* silver indium selenide (space group R-3m, no. 166), Cd on the In site (Cd(In)), 1 in 7: r2SCAN meta-GGA energy of substitution 0.58 eV
* Li6Gd(BO3)3 (space group P21/c): r2SCAN meta-GGA electron DOS effective mass 41 mₑ, effective density of states in the conduction band at 300 K 6.5e+21 cm⁻³, CB1–CB2 separation within the CBM spin channel 0.00 eV, hole effective mass 2.6 mₑ, effective hole mass for density of states calculations 2.8 mₑ, effective DOS Nv (T = 300 K) 1.1e+20 cm⁻³
* Ti3ZrN4 (space group Pm-3m, no. 221): r2SCAN meta-GGA n(Zr 4d) per atom summed over filled states 2.4, centre of gravity of the occupied Zr 4d states with respect to the Fermi energy -4.99 eV, n(Ti 3d) per atom summed over filled states 2.5, centre of gravity of the occupied Ti 3d states with respect to the Fermi energy -3.71 eV, n(N 2p) per atom summed over filled states 4.2, centre of gravity of the occupied N 2p states with respect to the Fermi energy -5.37 eV
* Ga4Te3Se (space group P3m1, no. 156): DFT-LDA lowest optical-branch frequency at the BZ center (negative for an imaginary mode) 19.04 1/cm
* fluorite-type platinum dialuminide (space group Fm-3m, no. 225), +2.4% uniaxial strain along [111], other dimensions held: r2SCAN meta-GGA mean nearest-neighbour distance 2.572 Å, shortest center-to-vertex distance in the Al coordination polyhedron 2.572 Å, d_max from Al to its first coordination shell 2.595 Å
* KInCr2O8 (space group R-3): r2SCAN meta-GGA electron DOS effective mass 8.1 mₑ, effective density of states in the conduction band at 300 K 5.7e+20 cm⁻³, energy of the next conduction band above the lowest one 0.19 eV, hole effective mass 7.4 mₑ, effective hole mass for density of states calculations 16 mₑ, effective DOS Nv (T = 300 K) 1.6e+21 cm⁻³
* monoclinic vanadium sesquioxide: GW (G0W0@r2SCAN) Z(VBM) 0.62, Z factor at the conduction band edge 0.65
* Sn6Rh7Hf4 (space group Im-3m, no. 229): r2SCAN meta-GGA Fermi-level density of states 0.41 per eV per atom
* MgAl2Se4 (space group I-42m): r2SCAN+D3(BJ) lowest optical-branch frequency at the BZ center (negative for an imaginary mode) 94.22 1/cm, orientation-averaged phonon thermal conductivity at 300 K 12.89 W m⁻¹ K⁻¹, κL (⊥ c, 300 K) 15.66 W m⁻¹ K⁻¹, κL along the c axis at 300 K 7.355 W m⁻¹ K⁻¹, average κL at 300 K (isotopically pure) 13.68 W m⁻¹ K⁻¹
* NaCu3Hf2O6 (space group C2/m): r2SCAN meta-GGA mass per unit volume 6.82 g/cm^3, signed distance to the hull of all other phases (positive above) 40 meV atom⁻¹, atomisation energy per atom 5.83 eV/atom
* Ag2IrMg4 (space group R-3m, no. 166): r2SCAN meta-GGA single-crystal elastic constant C11 122 GPa, single-crystal elastic constant C12 57.5 GPa, single-crystal elastic constant C13 43.6 GPa, single-crystal elastic constant C33 111 GPa, single-crystal elastic constant C44 28.2 GPa, single-crystal elastic constant C14 -4.0 GPa
* strontium metaborate (space group P21/c, no. 14), electrons: r2SCAN+SOC highest power factor normalised by the relaxation time at 300 K 11 ×10¹⁰ W/(m K² s), highest power factor normalised by the relaxation time at 600 K 28 ×10¹⁰ W/(m K² s), highest power factor normalised by the relaxation time at 900 K 43 ×10¹⁰ W/(m K² s)
* Li4CaP2 (space group R-3m): r2SCAN meta-GGA shear modulus μ 41 GPa, Young's modulus 95 GPa
* Ca2Si (space group Fm-3m): r2SCAN meta-GGA incompressibility 39 GPa
* amorphous Si68H32 at 1.842 g/cm³: r2SCAN+rVV10 (remark: a learned potential made the glass; the alloy has partly unmixed) k_min(300 K) in the Cahill-Pohl model 0.95 W m⁻¹ K⁻¹, Cahill-Pohl minimum thermal conductivity at high temperature 1.1 W m⁻¹ K⁻¹, longitudinal sound velocity vl 6.04 km s⁻¹, transverse sound velocity 3.55 km s⁻¹
* Be2Ge2AsP3 (space group C2, no. 5), O on the P site (O(P)), site 2b at 0 0.78 0.5: HSE06 hybrid DFT charge-state transition level (0/+) referenced to the VBM 0.26 eV, charge-state transition level (0/+) under the CBM 1.23 eV, charge-state transition level (-/0) referenced to the VBM 0.88 eV, charge-state transition level (-/0) under the CBM 0.61 eV